{"formula": "tetragonal ZrOS", "sg": "P4/nmm", "xc": "PET-OMat-S (machine-learned potential)", "unit cell volume (Z = 2) [Å³]": 83.63}
{"formula": "ZnMnIn₄S₈", "sg": "Cm", "xc": "r²SCAN+rVV10", "unit cell volume (Z = 2) [Å³]": 640.9}
{"formula": "In₆AsP₂Sb₃", "sg": "C2/m", "xc": "HSE06", "unit cell volume (24 atoms) [Å³]": 589.9, "volume per atom [Å³]": 24.58}
{"formula": "ZrTiN2", "sg": "P-6m2", "xc": "PET-MAD-S 1.6 (machine-learned potential)", "unit cell volume [Å³]": 43.15, "number of atoms in the cell": 4}
{"formula": "Sr₂Ag₇In₁₂", "sg": "P-6", "xc": "r2SCAN", "unit cell volume [Å³]": 500.4, "number of atoms in the cell": 21}
{"formula": "Y3Ni4Ge4", "sg": "Immm", "xc": "r2SCAN", "unit cell volume [Å³]": 381.9, "number of atoms in the cell": 22, "volume per atom [Å³]": 17.36}
{"formula": "K2Br3", "sg": "R-3c", "xc": "PET-OMat-S (machine-learned potential)", "unit cell volume (hexagonal axes) [Å³]": 1204, "number of atoms in the cell": 30}
{"formula": "NbV3O8", "sg": "P2/m", "xc": "PBE", "unit cell volume (Z = 1) [Å³]": 127.9, "volume per atom [Å³]": 10.66}
{"formula": "ScGeO", "sg": "P4/nmm", "xc": "vdW-DF3-opt2", "unit cell volume (6 atoms) [Å³]": 85.56, "volume per atom [Å³]": 14.26}
{"formula": "Ag₂GaAlTe₄", "sg": "I-4", "xc": "r²SCAN+rVV10", "unit cell volume [Å³]": 483.0, "number of atoms in the cell": 16}
{"formula": "Ga₈As₃PSb₄", "sg": "R-3m", "xc": "PBEsol", "unit cell volume (hexagonal axes) [Å³]": 988.0, "number of formula units Z": 3}
{"formula": "Sn3Ge3N8", "sg": "P-6", "xc": "PBEsol", "unit cell volume [Å³]": 198.7, "number of formula units Z": 1, "volume per atom [Å³]": 14.20}
{"formula": "montroydite (mercuric oxide)", "xc": "r²SCAN+D3(BJ)", "unit cell volume [Å³]": 129.8, "number of formula units Z": 4, "volume per atom [Å³]": 16.23}
{"formula": "silver antimonate", "sg": "Fd-3m", "xc": "rVV10", "unit cell volume [Å³]": 1145, "number of formula units Z": 16}
{"formula": "Sr₁₀FeRu₄O₂₀", "sg": "I4/m", "xc": "r²SCAN+U", "unit cell volume (Z = 2) [Å³]": 961.8}
{"formula": "Mg₂FeGaMo₂O₈", "sg": "Imm2", "xc": "r²SCAN+U", "unit cell volume (28 atoms) [Å³]": 310.5}